| Compound | Space group | System | Theory | Remark | Surface energy [J/m²] |
|---|---|---|---|---|---|
| Al2C4TaTi (010) | C2/m | film thickness 4.6 Å | PET-OMat-S (machine-learned potential) | - | 2.61 |
| Hf3P4Pd4 (20-1) | Pm | - | r2SCAN | - | 1.52 |
| Ag3Ge2P6Si3 (110) | I-43m | - | r²SCAN+rVV10 | may be polar | 1.19 |
| Ag5Ba2Sn3 (010) | Ibam | - | r²SCAN+rVV10 | - | 0.79 |